Formula  Space group  Functional  Remark  Result
La2MnHfO6 (lanthanum manganese hafnium oxide)  No. 123  DFT (PBEsol)  another spin order may be lower  net magnetic moment 2.60 μB per formula unit
CsCaMnCl6 (cesium calcium manganese chloride)  No. 5  DFT (r2SCAN)  -  magnetic moment 4.00 μB per formula unit
Ni2Pd5Pt2  C2/m  DFT (r2SCAN)  -  net magnetic moment 4.35 μB per formula unit
Ni6VO8 (nickel vanadium oxide)  No. 225  r²SCAN+U  -  net magnetic moment 1.00 μB per formula unit